DFT results

With r2SCAN+rVV10, we obtain for Im-3 IrAs3(100) on I-42m Cu2CdGeTe4(001) a work of separation (WoS) of 0.798 J/m², a shortest interatomic distance across the interface of 2.40 Å and an interface dipole potential of 0.717 eV.
Calculations on ordered Sn0.5Ge0.2Si0.3 (R3m, no. 160) (at 3 GPa) with PET-MAD-S 1.6 (machine-learned potential) yield a volume per atom of 27 Å³/atom.
With r2SCAN+rVV10, we obtain for LiCaBi (Pnma, no. 62) (at 300 K) an intragrain lattice thermal conductivity along a for a grain size of 100 nm of 2.2 W m⁻¹ K⁻¹, a κL ∥ b (within one 100 nm grain) of 2.4 W m⁻¹ K⁻¹ and a single-grain lattice thermal conductivity κl (c axis, 100 nm grain) of 1.8 W m⁻¹ K⁻¹.
Calculations on CaCuMgVSe4 (R3m, no. 160) with r²SCAN (remark: the magnetic order is undecided) yield a magnetic moment per atom of 0.3 μB/atom.
With HSE, we obtain for ZrZn6 (Fm-3m, no. 225) (remark: doubtful) a density of electronic states g(E) within roughly 0.2 eV on either side of the Fermi level of 0.595 states/eV per atom.
With HSE, we obtain for PtGaTaO6 (P4_2nm, no. 102) a high-frequency dielectric constant of 5.42, an optical index n of 2.33, a birefringence of 0.176, a normal-incidence reflectance below the band gap of 0.159 and an electronic polarizability of 13.9 Å³ per formula unit.
With r²SCAN, we obtain for ordered Zr1.5Hf0.5Cu (P4/mmm, no. 123) a volumetric mass density of 8.405 g/cm^3, a mean nearest-neighbor separation of 2.884 Å, a lattice parameter along the a axis of 3.191 Å, a unit-cell edge length c of 11.24 Å and an average distance from the Zr site to its first coordination shell of 3.026 Å.
Calculations on Cu6InO8 (Fm-3m) with r2SCAN+U yield a bulk elastic modulus of 147 GPa.
Calculations on K6Pb2O5 (101) (P-1, no. 2) (O-terminated, with 2 K beneath, from the bulk band edges) with r²SCAN yield a surface electron affinity χ of 0.1 eV.
Calculations on FeC (F-43m, no. 216) with HSE yield a computed direct gap Eg^dir of 0.92 eV.
Calculations on MnCoRh4Ga2 (P4/mmm, no. 123) with r²SCAN yield a volumetric mass density of 10.3 g/cm^3.
With r²SCAN, we obtain for La2AgAu (Pmc2_1, no. 26) a La 5d contribution to N(EF) in states per eV per La atom of 0.85, a La 4f contribution to N(EF) in states per eV per La atom of 0.10, an Ag 4d contribution to N(EF) in states per eV per Ag atom of 0.035 and an Au 5d contribution to N(EF) in states per eV per Au atom of 0.046.